Simulation summary

Q: What does r²SCAN give for rhombohedral CaMnN2 in R-3m?
A: The cell volume V (hexagonal axes, Z = 3) is 129.7 Å³.

Q: What does r²SCAN give for CaMg5Ta2O2N6 in P1?
A: The cell volume V is 342.1 Å³ and the number of atoms in the cell is 32.